First-principles data

compound & space group & case & method & result \\
\hline
InAl3P4 & P-43m & Al 2p core level, reference: aluminium, in space group 225 & r²SCAN & binding energy relative to the valence band maximum 72.53 eV; core-level shift -0.17 eV; initial-state contribution to the binding energy shift -0.96 eV; screening correction to the initial-state core-level shift 0.80 eV \\
CaAl₂O₄ (monocalcium aluminate) & P2₁/c, monoclinic & 2p3/2 core orbital of calcium & HSE06 & binding energy relative to the valence band maximum 343.14 eV \\
Lu2Si2O7 & C2/m & Lu 4d5/2 core level & HSE06 & binding energy relative to the valence band maximum 187.99 eV \\
trigonal GST & - & 3d5/2 core orbital of germanium & HSE06 & binding energy relative to the valence band maximum 29.40 eV \\
Ag2GeS3 & Cmc21 & S 2p3/2 core level & HSE06 & binding energy relative to the valence band maximum 160.97 eV \\
CuAu-ordered InGaP2 & P-4m2 & In 3d core level, reference: indium, in space group 139 & r²SCAN & binding energy relative to the valence band maximum 443.81 eV; core-level shift -0.09 eV; initial-state contribution to the binding energy shift -0.69 eV; screening correction to the initial-state core-level shift 0.60 eV \\
InSbSe₃ & Pnma, orthorhombic & 3d5/2 core orbital of indium & HSE06 & binding energy relative to the valence band maximum 440.92 eV \\
n = 2 Ruddlesden–Popper Sr₃Ti₂O₇ & - & 2p core orbital of titanium, reference: titanium, in space group 194 & r²SCAN & binding energy relative to the valence band maximum 455.31 eV; core-level shift 1.51 eV; initial-state contribution to the binding energy shift -0.33 eV; screening correction to the initial-state core-level shift 1.84 eV \\